{"compound": "MgZnSeTe", "space_group": "Pmm2", "method": "SevenNet-l3i5 (machine-learned potential)", "volume of the conventional unit cell [Å³]": 114.2, "number of formula units Z": 1}
{"compound": "Be₂TeSe", "space_group": "P4̄m2, tetragonal", "method": "SevenNet-0 (machine-learned potential)", "volume of the conventional unit cell [Å³]": 80.37, "number of atoms in the cell": 4, "volume per atom [Å³]": 20.09}